UNiAl [P-62m] was studied in r2SCAN meta-GGA, where its largest on-site spin moment (sphere-integrated) equals 1.95 μB.
monoclinic Co3NiP4 [Pm] was studied in r2SCAN meta-GGA, where its largest on-site spin moment (sphere-integrated) equals 0.35 μB.